ZnInBi (F-43m)
functional: r²SCAN+rVV10
g(E_F): 0.11 per eV per atom

Y4RuIr2 (R-3m)
functional: r2SCAN
Y-4d N(E_F) per eV per Y atom: 0.47
Ru-4d N(E_F) per eV per Ru atom: 0.39
Ir-5d N(E_F) per eV per Ir atom: 0.13

Na3PSe4 (Pmn21)
functional: HLE17
remark: doubtful
directional harmonic mean hole mass ⟨1/m_h*⟩⁻¹: 2.640 mₑ

TiW2N3 (P-62c)
functional: r2SCAN
D_calc: 12.80 g cm⁻³
atomization energy per atom: 6.74 eV per atom
DOS at E_F: 0.39 per eV per atom

Y5Ge1.5In1.5 (P63/mcm), disordered solid solution
functional: r2SCAN
average volume per atom: 27.3 A^3/atom

Mn2ZnN (Cmcm)
functional: r2SCAN
bulk modulus K: 102 GPa

K6PdAs2 (R-3m)
functional: r²SCAN+rVV10
valence-band separation E_v1 − E_v2: 0.00 eV

Cs2RbZrCl6 (R-3m)
functional: r²SCAN+rVV10
μ_Zr: 0.54 Bohr magnetons